Simulation summary

Crystal  Symmetry  Case  Method  Remark  Result
monoclinic CdH2O2  -  (001) in-plane biaxial strain of +1%  SevenNet-l3i5 (machine-learned potential)  -  strain energy 0.423 meV per atom; ⟨σ∥⟩ (tension positive) 0.641 GPa
AuBa3Pt2  Cmmm, No. 65  -  r²SCAN  -  elastic constant C11 66.7 GPa; elastic constant C12 38.0 GPa; elastic constant C13 29.6 GPa; elastic constant C22 71.9 GPa; elastic constant C23 31.4 GPa; elastic constant C33 78.3 GPa
Ba2ClP7  P2_1/m, No. 11  -  r²SCAN + spin-orbit coupling  -  undoped electrical conductivity over relaxation time along the best-conducting direction at 900 K 0.0010 ×10¹⁸ per Ω m s; second-largest principal value of intrinsic σ/τ at 900 K 0.00020 ×10¹⁸ per Ω m s; σ3/τ (undoped, 900 K) 0.00015 ×10¹⁸ per Ω m s
Fe3.75V1.25SiB2  I4/mcm  random alloy  r²SCAN  -  V/N 10.2 Å³ per atom
Au6La(001) surface  C2/c, No. 15  8.9 Å thick film  PBEsol  -  near-Fermi-level density of states (DOS, window half-width ≈ 0.2 eV) 0.281 states/eV per atom
AgRh2Zr3  P4/mmm, No. 123  -  r²SCAN  -  per-atom electron population of the occupied Zr(4d) states 3.0; zirconium 4d band centre (filled states only, Fermi level at zero) -2.57 eV; per-atom electron population of the occupied Rh(4d) states 8.3; rhodium 4d band centre (filled states only, Fermi level at zero) -3.26 eV; per-atom electron population of the occupied Ag(4d) states 9.7; silver 4d band centre (filled states only, Fermi level at zero) -5.45 eV
H6Mg2Os  Fm-3m, No. 225  -  r²SCAN  has imaginary modes  high-frequency dielectric constant 4.68; refr. index 2.16; linear birefringence 0.000; below-bandgap Fresnel reflectance 0.135; optical polarizability 9.64 Å³ per formula unit; largest ωLO among the polar modes 1927 1/cm
Bi3Cl2KO4  Amm2, No. 38  -  r²SCAN  -  magnitude of the O quadrupole coupling constant 4.78 MHz; highest NQR transition frequency for O 1.42 MHz
Pt2Sb4Sr3  C2/m, No. 12  -  r²SCAN+rVV10  -  ħω_p (intraband, unscreened) 2.55 eV; minimum Drude plasma frequency over polarization directions 2.01 eV; energy of the lowest-lying plasmon 12.91 eV; solar absorptance αs (opaque) 52 %; VLT (10 nm film) 36 %; energy width ΔE of the hyperbolic window 0.00 eV
As2O8RbSb  P-3, No. 147  -  r²SCAN  -  energy above the convex hull 0.0 meV per atom; crystal binding energy relative to isolated atoms 4.17 eV per atom; volumetric mass density 4.18 g/cc; energy of formation including the spin-orbit interaction -1.522 eV per atom
MnZr4  I4/m, No. 87  -  BEEF-vdW  -  V/N 20.5 Å³ per atom
ordered PtS1.6Se0.4  P-3m1, No. 164  ε_[1-100] = +1%, uniaxial  HSE06+D3  -  theoretical direct gap Eg,dir 1.500 eV; strain energy 0.952 meV per atom; uniaxial normal stress (compression negative) 1.682 GPa
Ba3ScAlO6  Cmcm  -  r²SCAN  -  theoretical band gap 2.06 eV
AsBrSe  P6_3mc, No. 186  -  PET-OMat-S+D3(BJ) (machine-learned potential)  -  elastic stiffness coefficient c44 7.24 GPa; Poisson's ratio from the Hill-averaged bulk and shear moduli 0.255
Al4BaO8Sr  Imm2, No. 44  -  r²SCAN  -  V/N 13.8 Å³ per atom
Ag2ZnGeTeS3  Cm  (110) surface  r²SCAN  -  specific surface energy 0.37 J m-2
Bi2O6S  C2/c, No. 15  Sn_Bi  r²SCAN, against HSE06's band edges  -  donor ionization energy ΔED from the conduction band edge 1.72 eV; acceptor CTL w.r.t. VBM 2.32 eV; ionisation energy of the defect's deepest level with respect to the closer band edge 1.72 eV
BaRhV2O8  P-3  -  r²SCAN  -  AFM ordering temperature (TN) 19 K; magnetic transition temperature (MFA) 27 K; Weiss temperature 21 K; spin-wave bandwidth 20 meV; maximum spin wave speed c_max 2.5 km s⁻¹; lowest spin-wave speed c_min 1.7 km s⁻¹
Ni3P2Y  C2/m, No. 12  -  r²SCAN  -  avg. Bader vol. (Y) 14.1 Å3; avg. Bader vol. (Ni) 11.4 Å3; avg. Bader vol. (P) 16.2 Å3
PdAuZn4  C2/m  -  r²SCAN  -  mean atoms-in-molecules (AIM) charge on Pd -0.58 e; mean atoms-in-molecules (AIM) charge on Au -0.79 e; mean atoms-in-molecules (AIM) charge on Zn 0.34 e
Dy2K3NdO6  C2/m, No. 12  -  r²SCAN  4f levels left out  energy above the convex hull 6 meV per atom; volumetric mass density 5.70 g/cc
ordered W0.5Mo1.5N  P-4m2, No. 115  N_i[0], cell size N_atoms = 24  r²SCAN+SOC  -  near-Fermi-level density of states (DOS, window half-width ≈ 0.4 eV) 0.508 states/eV per atom
ZnxMg1−xSe (x = 0.8125)–CdxMg1−xS (x = 0.25) heterointerface grown on InP(001)  -  -  HSE06 + spin-orbit coupling  -  conduction-band edge of Cd0.25Mg0.75S above that of Zn0.8125Mg0.1875Se 0.225 eV; valence-band edge of Zn0.8125Mg0.1875Se above that of Cd0.25Mg0.75S 1.040 eV; theoretical bandgap of Zn0.8125Mg0.1875Se 2.266 eV; theoretical bandgap of Cd0.25Mg0.75S 3.531 eV
AgCsF5Ni  Imma, No. 74  -  r²SCAN+U  -  Curie temperature (Tc) 120 K; magnetic transition temperature (MFA) 202 K; Weiss temperature -217 K; spin-wave bandwidth 107 meV; magnon stiffness 405 meV Å²; exchange stiffness parameter 1.2 pJ/m